First-principles data

[WC] tetragonal ordered Cd0.75Zn0.25Se [I-42m]: calculated energy band gap = 0.52 eV
[HSE06 hybrid DFT] C6H8CaO7 [C2/m]: calculated energy band gap = 2.31 eV
[B1WC] orthorhombic BaAgAuSe2 [Cmme], on the lattice of BaAgAuS2: calculated energy band gap = 1.30 eV
[r²SCAN+rVV10] Rb5KH6 [C2/m]: calculated energy band gap = 3.30 eV